Computed values

Formula & Space group & Method & Result \\
\hline
monoclinic CsRb$_2$TcBr$_8$ & P2/m & r2SCAN+rVV10 & cell volume V (12 atoms) 400.6 Å³ \\
C15 LaNi$_2$ & Fd$\bar{3}$m & DFT (PBEsol) & cell volume V 378.5 Å³; number of atoms in the cell 24 \\
monoclinic Ca$_3$MnO$_4$ & C2/m & r2SCAN+U & cell volume V (16 atoms) 208.5 Å³ \\
TiAu3 & R-3m & DFT (PBEsol) & cell volume V (hexagonal axes) 203.7 Å³; number of atoms in the cell 12; volume per atom 16.97 Å³ \\
monoclinic ZnCd$_2$HgSe$_4$ & Cm & HSE06 hybrid DFT & cell volume V 441.3 Å³; number of atoms in the cell 16 \\
Ba2LaBiO6 & Pn-3 & r2SCAN meta-GGA & cell volume V 686.0 Å³; number of atoms in the cell 40 \\
Mg2Zn2STe3 & Pmm2 & PET-MAD-S 1.6 (machine-learned potential) & cell volume V 226.1 Å³; number of atoms in the cell 8 \\
orthorhombic MnFeCoNi$_5$ & Pmm2 & DFT (PBEsol) & cell volume V (8 atoms) 85.59 Å³ \\